compound, space group, case, functional, remark, result
C2H4K2N8O2, P21/c, -, r2SCAN+rVV10, -, shear modulus 11.2 GPa; Young's modulus 29.7 GPa; Poisson ratio 0.33; density 2.03 g/cm³; hydrostatic bulk modulus 26.7 GPa; universal anisotropy index 2.1
Li3TlZn4F12, Im-3, -, r2SCAN shifted to the HSE06 gap, -, refractive index at long wavelengths 1.60; electronic permittivity 2.56; refractive index at 589 nm 1.62; Abbe number 49; onset of direct absorption at 1 per μm 6.09 eV; computed onset above band gap 0.35 eV
LaAuAs, P3m1, "(11-20) surface, 11.0 Å film", MS-PBEl, -, density of states within about 0.2 eV of the Fermi level 0.283 states/eV per atom
Ti6Pt7Al16, Fm-3m, "substitutional Pd on the Pt site (site 1 of 2), 1 out of 7", DFT-LDA, -, density of states within about 0.4 eV of the Fermi level 0.354 states/eV per atom
alpha-neodymium metaborate, -, -, r2SCAN meta-GGA, -, formation energy -2.96 eV per atom
Nb2V3Mn, R-3m, -, r2SCAN meta-GGA, -, field gradient Vzz (Nb) -3.04 ×10²¹ V/m²; field gradient's asymmetry (Nb) 0.06; quadrupole coupling size (Nb) 23.5 MHz; highest NQR line (Nb) 3.92 MHz; field gradient Vzz (V) -0.70 ×10²¹ V/m²; field gradient's asymmetry (V) 0.38
Ba2BeAs2, Ibam, -, r2SCAN+rVV10, -, elastic constant (C44) 13.6 GPa; elastic constant (C55) 21.0 GPa; elastic constant (C66) 17.8 GPa
BeSnP2, I-42d, substitutional Pr on the Sn site, HSE06 hybrid DFT, 4f levels left out, transition level above valence band (0/-1) 0.16 eV; transition level below conduction band (0/-1) 1.48 eV